According to GGA-PBEsol, Ag$_{2}$PtPd [F222] has a unit cell volume of 249.7 Å³, a number of atoms in the cell of 16 and a volume per atom of 15.61 Å³.
At the r2SCAN meta-GGA level, IrLa$_{6}$O$_{12}$ [R$\bar{3}$] shows a unit cell volume (hexagonal axes) of 913.4 Å³ and a number of formula units Z of 3.
At the r2SCAN meta-GGA level, HgCa$_{2}$SSe$_{2}$ [Cmc2$_{1}$] shows a unit cell volume of 712.2 Å³ and a number of formula units Z of 4.
According to PET-OMat-S+D3(BJ) (machine-learned potential), Sn$_{3}$S$_{5}$Se [Cm] has a unit cell volume of 421.4 Å³, a number of formula units Z of 2 and a volume per atom of 23.41 Å³.
According to PET-OMat-S (machine-learned potential), cubic perovskite BTO has a unit cell volume (Z = 1) of 65.62 Å³.
At the HSE12s level, Y6SbO12 [R-3] shows a unit cell volume (hexagonal axes) of 760.4 Å³ and a number of atoms in the cell of 57.
According to vdW-DF-cx, Sn3TeSSe4 [Cm] has a unit cell volume of 481.9 Å³ and a number of formula units Z of 2.
According to MACE-MPA-0 (machine-learned potential), BaSrTi2O6 [P4/mmm] has a unit cell volume of 126.8 Å³ and a number of atoms in the cell of 10.
At the rev-vdW-DF2 level, MoSnS$_{2}$Se$_{2}$ [P3m1] shows a unit cell volume of 131.0 Å³ and a number of formula units Z of 1.
At the r2SCAN+D4 level, TeO$_{2}$ (tellurium dioxide) [Pnma] shows a unit cell volume of 172.3 Å³, a number of formula units Z of 4 and a volume per atom of 14.36 Å³.
According to r2SCAN0, NbBi$_{7}$Ag$_{8}$F$_{32}$ [I4/mmm] has a unit cell volume (96 atoms) of 1419 Å³.
According to r2SCAN+rVV10, PbF$_{3}$ [Cmme] has a unit cell volume (Z = 8) of 455.7 Å³.
According to r2SCAN meta-GGA, Na$_{8}$GdGa$_{6}$Ge$_{5}$O$_{24}$(CH$_{4}$)(BH$_{4}$) [P2] has a unit cell volume (Z = 1) of 794.9 Å³ and a volume per atom of 14.72 Å³.
At the r2SCAN meta-GGA level, TlHf9TaO21 [P-1] shows a unit cell volume of 780.8 Å³ and a number of atoms in the cell of 64.
At the GGA-PBE level, ZrSiO4 [Pmc21] shows a unit cell volume (Z = 2) of 132.7 Å³ and a volume per atom of 11.06 Å³.
According to r2SCAN meta-GGA, TiMoGeB2 [P3m1] has a unit cell volume of 57.50 Å³ and a number of formula units Z of 1.
At the r2SCAN meta-GGA level, AlAg$_{4}$Ca$_{4}$ [I4/mmm] shows a unit cell volume of 473.9 Å³, a number of atoms in the cell of 18 and a volume per atom of 26.33 Å³.
According to PET-OMAD-S (machine-learned potential), Cu$_{3}$RuLa$_{4}$ [Pmm2] (remark: doubtful: it relaxed to a cell whose proportions differ from the given one's by over 8%) has a unit cell volume of 186.0 Å³, a number of formula units Z of 1 and a volume per atom of 23.26 Å³.
According to AM05, Ni$_{2}$AlRu$_{3}$ [P3m1] has a unit cell volume (6 atoms) of 74.94 Å³.
According to rVV10, Sn$_{2}$Pb$_{2}$Se$_{3}$Te [Amm2] has a unit cell volume of 485.0 Å³ and a number of formula units Z of 2.
At the r2SCAN meta-GGA level, ZrScCaN$_{3}$ [P3m1] shows a unit cell volume of 76.26 Å³ and a number of atoms in the cell of 6.
At the MACE-MPA-0 (machine-learned potential) level, GaFe$_{5}$ [Cmmm] shows a unit cell volume of 146.0 Å³ and a number of atoms in the cell of 12.
At the r2SCAN+D3(BJ) level, C12H12O4 [C2/m] shows a unit cell volume of 478.5 Å³ and a number of formula units Z of 2.
According to r2SCAN+rVV10, Co$_{5}$Se$_{4}$I$_{2}$ [P$\bar{3}$m1] has a unit cell volume of 209.2 Å³ and a number of formula units Z of 1.
At the PET-OMat-S (machine-learned potential) level, inverse Heusler CoFe$_{2}$Si [F$\bar{4}$3m] shows a unit cell volume of 176.7 Å³ and a number of atoms in the cell of 16.
At the GGA-PBEsol level, Cd$_{3}$Mg$_{2}$O$_{5}$ [Imm2] shows a unit cell volume of 286.7 Å³ and a number of formula units Z of 2.
At the HSE06 hybrid DFT level, HfZrPtCo [F-43m] shows a unit cell volume of 284.4 Å³ and a number of atoms in the cell of 16.
According to r2SCANh, Ga$_{35}$BN$_{36}$ [P3m1] has a unit cell volume of 799.9 Å³, a number of atoms in the cell of 72 and a volume per atom of 11.11 Å³.
At the r2SCAN meta-GGA level, WGe$_{2}$ (tungsten digermanide) [Fmmm] shows a unit cell volume (Z = 4) of 180.7 Å³.
At the MACE-MPA-0 (machine-learned potential) level, Sn$_{2}$PtFe$_{9}$ [Cmmm] shows a unit cell volume (24 atoms) of 328.4 Å³.
According to r2SCAN meta-GGA, Ba2Sc2O5 [C2/m] has a unit cell volume of 298.6 Å³ and a number of atoms in the cell of 18.
At the GGA-PBEsol level, YNbMo4 [F-43m] shows a unit cell volume (Z = 4) of 429.5 Å³ and a volume per atom of 17.90 Å³.